First-principles data

ZrO2 (space group Pca21), In on Zr's site by r2SCAN with HSE06 band edges (remark: further charges may be stable) => free-to-bound emission linewidth at 300 K (electron capture in charge state 0) 0.64 eV
magnesium pyrosulfate (space group P-1, #2), V_{O} defect, site 2i at 0.22 0.52 0.86 by r2SCAN with HSE06 band edges (remark: From another starting structure this defect rearranged the whole cell, so a lower form exists, its energies are upper limits, and its levels may be wrong) => 300 K emission peak width (FWHM) for capture of a VBM hole by the -1 charge state 0.86 eV
CaAl2Si2-type BaMg2As2, C_{As} defect by r2SCAN+rVV10 with HSE06 band edges => free-to-bound emission linewidth at 300 K (electron capture in charge state 0) 0.34 eV
ZnInGaO4 (space group R3m), interstitial Ag by r2SCAN with HSE06 band edges => free-to-bound emission linewidth at 300 K (electron capture in charge state +2) 0.56 eV
CsLiHgTe2 (space group I-4m2, #119), Te_{i} defect by r2SCAN+rVV10 with HSE06 band edges => free-to-bound emission linewidth at 300 K (electron capture in charge state +1) 0.37 eV
Ruddlesden-Popper strontium orthostannate (space group I4/mmm, #139), Sn_{i} defect by r2SCAN with HSE06 band edges (remark: further charges may be stable) => free-to-bound emission linewidth at 300 K (electron capture in charge state +4) 0.70 eV
In2Se2S (space group I4_1md, #109), Se_{In} defect by r2SCAN+rVV10 with HSE06 band edges (remark: further charges may be stable) => free-to-bound emission linewidth at 300 K (electron capture in charge state 0) 0.48 eV
lithium hafnate (space group C2/c, #15), Hf_{Li} defect, site 4e at 0 0.24 0.25 by r2SCAN with HSE06 band edges (remark: further charges may be stable) => 300 K emission peak width (FWHM) for capture of a VBM hole by the +1 charge state 0.61 eV